r²SCAN+rVV10 predicts that SnGeSiS6 (#43) has a net magnetic moment of 0.00 μB per formula unit.